Compound, Space group, measured, Functional, Result
HgInAlTe4, I-4, -, r²SCAN shifted to the HSE06 gap + spin-orbit coupling, RI (long-wavelength limit) 2.99; ion-clamped dielectric constant 8.93; refractive index n (λ = 589 nm) 3.65; long-wavelength birefringence 0.094; refractive-index anisotropy at 589 nm 0.161; direct absorption edge (α = 1 μm⁻¹) 1.63 eV
AgRuTeO6, No. 163, -, r²SCAN shifted to the HSE06 gap, RI (long-wavelength limit) 2.88; ion-clamped dielectric constant 8.28; refractive index n (λ = 589 nm) 2.36; long-wavelength birefringence 0.279; refractive-index anisotropy at 589 nm 0.232; direct absorption edge (α = 1 μm⁻¹) 1.08 eV
Ag3Br2Cl, No. 156, -, r²SCAN+rVV10 shifted to the HSE06 gap, RI (long-wavelength limit) 1.95; ion-clamped dielectric constant 3.79; refractive index n (λ = 589 nm) 2.05; long-wavelength birefringence 0.003; refractive-index anisotropy at 589 nm 0.001; direct absorption edge (α = 1 μm⁻¹) 2.44 eV
Na2H2Te, No. 15, -, r²SCAN shifted to the HSE06 gap, RI (long-wavelength limit) 2.03; ion-clamped dielectric constant 4.12; refractive index n (λ = 589 nm) 2.15; long-wavelength birefringence 0.061; refractive-index anisotropy at 589 nm 0.077; reciprocal dispersive power 12
C22H36N4O12, P-1, -, r²SCAN+rVV10 shifted to the HSE06 gap, RI (long-wavelength limit) 1.62; ion-clamped dielectric constant 2.63; refractive index n (λ = 589 nm) 1.64; long-wavelength birefringence 0.234; refractive-index anisotropy at 589 nm 0.259; reciprocal dispersive power 37
BaSeO3 (barium selenite), No. 14, -, r²SCAN shifted to the HSE06 gap, RI (long-wavelength limit) 1.79; ion-clamped dielectric constant 3.20; refractive index n (λ = 589 nm) 1.81; long-wavelength birefringence 0.129; refractive-index anisotropy at 589 nm 0.137; reciprocal dispersive power 42
Tl2PuCl6, No. 12, -, r²SCAN+rVV10 shifted to the HSE06 gap, RI (long-wavelength limit) 1.96; ion-clamped dielectric constant 3.82; refractive index n (λ = 589 nm) 2.02; long-wavelength birefringence 0.053; refractive-index anisotropy at 589 nm 0.073; direct absorption edge (α = 1 μm⁻¹) 2.55 eV
BaRu(BO3)2, No. 148, -, r²SCAN shifted to the HSE06 gap, RI (long-wavelength limit) 2.13; ion-clamped dielectric constant 4.54; refractive index n (λ = 589 nm) 4.24; long-wavelength birefringence 0.380; refractive-index anisotropy at 589 nm 3.085; direct absorption edge (α = 1 μm⁻¹) 2.10 eV
VO(AsO4) (vanadyl arsenate), No. 14, -, r²SCAN shifted to the HSE06 gap, RI (long-wavelength limit) 2.04; ion-clamped dielectric constant 4.15; refractive index n (λ = 589 nm) 2.11; long-wavelength birefringence 0.031; refractive-index anisotropy at 589 nm 0.066; reciprocal dispersive power 20
Li5GaGe2O8, No. 4, -, r²SCAN shifted to the HSE06 gap, RI (long-wavelength limit) 1.67; ion-clamped dielectric constant 2.80; refractive index n (λ = 589 nm) 1.69; long-wavelength birefringence 0.014; refractive-index anisotropy at 589 nm 0.016; reciprocal dispersive power 49
MgNiTi2O6, No. 146, -, r²SCAN+U shifted to the HSE06 gap, RI (long-wavelength limit) 2.15; ion-clamped dielectric constant 4.60; refractive index n (λ = 589 nm) 2.21; long-wavelength birefringence 0.139; refractive-index anisotropy at 589 nm 0.155; reciprocal dispersive power 25
C32H24Br4N8O10Zn, No. 2, -, r²SCAN+rVV10 shifted to the HSE06 gap, RI (long-wavelength limit) 1.86; ion-clamped dielectric constant 3.45; refractive index n (λ = 589 nm) 1.93; long-wavelength birefringence 0.462; refractive-index anisotropy at 589 nm 0.553; reciprocal dispersive power 15
CrF3·9H2O, No. 146, -, r²SCAN+U+rVV10 shifted to the HSE06 gap, RI (long-wavelength limit) 1.43; ion-clamped dielectric constant 2.04; refractive index n (λ = 589 nm) 1.44; long-wavelength birefringence 0.009; refractive-index anisotropy at 589 nm 0.010; reciprocal dispersive power 76
ThOTe, P4/nmm, -, r²SCAN shifted to the HSE06 gap, RI (long-wavelength limit) 2.82; ion-clamped dielectric constant 7.96; refractive index n (λ = 589 nm) 3.30; long-wavelength birefringence 0.335; refractive-index anisotropy at 589 nm 0.663; direct absorption edge (α = 1 μm⁻¹) 1.67 eV
Ag3PaF8, No. 139, -, r²SCAN shifted to the HSE06 gap, RI (long-wavelength limit) 1.68; ion-clamped dielectric constant 2.81; refractive index n (λ = 589 nm) 1.71; long-wavelength birefringence 0.000; refractive-index anisotropy at 589 nm 0.001; reciprocal dispersive power 30
RbTl2Br4, No. 10, -, r²SCAN+rVV10 shifted to the HSE06 gap, RI (long-wavelength limit) 2.36; ion-clamped dielectric constant 5.57; refractive index n (λ = 589 nm) 2.02; long-wavelength birefringence 1.159; refractive-index anisotropy at 589 nm 0.320; direct absorption edge (α = 1 μm⁻¹) 0.75 eV
SrSO4 (strontium sulfate), No. 181, "SrSO4 (celestine): refractive index = 1.624 (at 589 nm, orthorhombic); SrSO4 (celestite, Pnma): size of the birefringence = 0.009 (single crystal, at 589 nm)", r²SCAN shifted to the HSE06 gap, RI (long-wavelength limit) 1.53; ion-clamped dielectric constant 2.33; refractive index n (λ = 589 nm) 1.54; long-wavelength birefringence 0.032; refractive-index anisotropy at 589 nm 0.033; reciprocal dispersive power 80
Ag3CuCl8, No. 12, -, r²SCAN+rVV10 shifted to the HSE06 gap, RI (long-wavelength limit) 2.76; ion-clamped dielectric constant 7.64; long-wavelength birefringence 1.542; refractive-index anisotropy at 589 nm 1.543; direct absorption edge (α = 1 μm⁻¹) 1.53 eV; calculated onset energy in excess of the band gap E_g 0.05 eV
CsTlAg2I4, No. 23, -, r²SCAN shifted to the HSE06 gap + spin-orbit coupling, RI (long-wavelength limit) 2.14; ion-clamped dielectric constant 4.57; refractive index n (λ = 589 nm) 2.27; long-wavelength birefringence 0.148; refractive-index anisotropy at 589 nm 0.168; reciprocal dispersive power 11
C36H44, No. 2, -, r²SCAN+rVV10 shifted to the HSE06 gap, RI (long-wavelength limit) 1.90; ion-clamped dielectric constant 3.60; refractive index n (λ = 589 nm) 2.04; long-wavelength birefringence 0.655; refractive-index anisotropy at 589 nm 0.944; direct absorption edge (α = 1 μm⁻¹) 3.09 eV
Tl3ZnMn2F9, No. 164, -, r²SCAN+U shifted to the HSE06 gap, RI (long-wavelength limit) 1.78; ion-clamped dielectric constant 3.18; refractive index n (λ = 589 nm) 1.81; long-wavelength birefringence 0.000; refractive-index anisotropy at 589 nm 0.000; reciprocal dispersive power 36
AcCrAsO6, No. 5, -, r²SCAN+U shifted to the HSE06 gap, RI (long-wavelength limit) 2.02; ion-clamped dielectric constant 4.06; refractive index n (λ = 589 nm) 2.08; long-wavelength birefringence 0.133; refractive-index anisotropy at 589 nm 0.161; reciprocal dispersive power 18
BeAl2B28, No. 1, -, r²SCAN shifted to the HSE06 gap, RI (long-wavelength limit) 2.93; ion-clamped dielectric constant 8.58; refractive index n (λ = 589 nm) 3.19; long-wavelength birefringence 0.074; refractive-index anisotropy at 589 nm 0.101; direct absorption edge (α = 1 μm⁻¹) 2.01 eV
KLuTe2, R-3m, -, r²SCAN shifted to the HSE06 gap + spin-orbit coupling, RI (long-wavelength limit) 2.49; ion-clamped dielectric constant 6.18; refractive index n (λ = 589 nm) 2.74; long-wavelength birefringence 0.167; refractive-index anisotropy at 589 nm 0.288; direct absorption edge (α = 1 μm⁻¹) 2.83 eV